## KNaSn (P63/mmc)
PBEsol results
unit-cell volume (Z = 2): 186.6 Å³

## LaBiO3 (R3c)
r2SCAN+rVV10 results
unit cell volume (hexagonal axes, Z = 6): 497.7 Å³
volume per atom: 16.59 Å³

## CsRbO (P2/m, no. 10)
r2SCAN results
unit cell volume (6 atoms): 191.9 Å³

## Cu2Ni2Al5Si3 (Fmm2, no. 42)
PBEsol results
cell volume V (48 atoms): 691.4 Å³

## Sc2PdZn (Fm-3m, no. 225)
rev-vdW-DF2 results
unit-cell volume: 290.3 Å³
number of formula units Z: 4

## InBiTe2 (R-3m, no. 166)
rev-vdW-DF2 results
unit cell volume (hexagonal axes): 416.7 Å³
number of atoms in the cell: 12
volume per atom: 34.72 Å³

## BaLa2O4 (Fd-3m, no. 227)
r2SCAN results
unit cell volume: 1155 Å³
number of formula units Z: 8
volume per atom: 20.62 Å³

## bismuthinite (Bi2S3) (Pnma)
PET-MAD (a learned potential that was trained on r2SCAN), at its own relaxed structure and not DFT's results
volume of the conventional unit cell (20 atoms): 521.8 Å³
volume per atom: 26.09 Å³

## InBPSb (P3m1, no. 156)
PBE results
volume of the conventional unit cell (Z = 1): 89.06 Å³

## MnSeF (P3m1)
LDA results
unit cell volume: 47.60 Å³
number of atoms in the cell: 3

## Sn5Si2Ge (I-42m, no. 121)
GFN1-xTB (tight binding) results
unit cell volume (16 atoms): 466.1 Å³

## ReMn2Ga (Fm-3m, no. 225)
HSE12 results
remark: doubtful: the cells may be in different spin or electronic states, so their differences needn't come from the stated change
volume of the unit cell: 192.5 Å³
number of atoms in the cell: 16

## half-Heusler ScPdSb (F-43m, no. 216)
HSE06 results
volume of the unit cell (Z = 4): 253.6 Å³

## AlB2P3 (Cmcm, no. 63)
LDA results
volume of the unit cell: 389.8 Å³
number of formula units Z: 4
volume per atom: 16.24 Å³

## Ag2ZnBe3Al2Te8 (P-4, no. 81)
r2SCAN+rVV10 results
unit cell volume (Z = 1): 430.2 Å³

## ZrWN (P3m1, no. 156)
PBEsol results
unit cell volume: 41.12 Å³
number of formula units Z: 1

## cesium dibromoiodate(I) (CsIBr2) (R-3m, no. 166)
r2SCAN+rVV10 results
unit-cell volume (hexagonal axes, Z = 3): 710.3 Å³

## HfZrV4 (Cm, no. 8)
PBEsol results
volume of the conventional unit cell: 758.2 Å³
number of atoms in the cell: 48
volume per atom: 15.80 Å³

## GeSiO4 (I-4)
PW91 results
unit-cell volume: 190.9 Å³
number of atoms in the cell: 12

## Sr2YSbO6 (R-3)
r2SCAN+D3(BJ)-ATM results
unit cell volume (hexagonal axes, Z = 3): 420.1 Å³

## TmPt2Si2 (P4/nmm)
PBE results
unit cell volume: 171.7 Å³
number of atoms in the cell: 10
volume per atom: 17.17 Å³

## Na2YBiO4 (P2/m, no. 10)
optB86b-vdW results
unit cell volume (Z = 1): 115.5 Å³

## Ti2VSi2 (P4/mbm)
PET-MAD-S 1.6 (machine-learned potential) results
unit cell volume (Z = 2): 144.5 Å³

## TaMoAsP (Imm2)
PET-OMAD-S (machine-learned potential) results
volume of the conventional unit cell (8 atoms): 124.7 Å³

## Mg6HfO8 (Fm-3m, no. 225)
HSE06 results
volume of the unit cell (60 atoms): 628.2 Å³

## C40 titanium disilicide
HSEsol results
conventional cell volume: 122.7 Å³
number of atoms in the cell: 9
volume per atom: 13.63 Å³

## Sc6CoGa5 (Cmmm, no. 65)
r2SCAN results
conventional cell volume: 437.3 Å³
number of atoms in the cell: 24

## Hf2MoWO10 (Cm, no. 8)
CHGNet 0.3.0 (machine-learned potential) results
conventional cell volume: 397.1 Å³
number of formula units Z: 2
volume per atom: 14.18 Å³

## Cs2KNiF6 (I4/mmm)
r2SCAN+U results
volume of the unit cell (Z = 2): 355.0 Å³
volume per atom: 17.75 Å³

## Ba3CoO5 (I4/mcm, no. 140)
HSE06 results
volume of the unit cell (36 atoms): 617.8 Å³

## Ba2Zn7Ga (P-4m2, no. 115)
PBEsol results
conventional cell volume: 211.9 Å³
number of formula units Z: 1

## CuTaGe (I4/mmm)
r2SCAN results
unit-cell volume (Z = 4): 175.1 Å³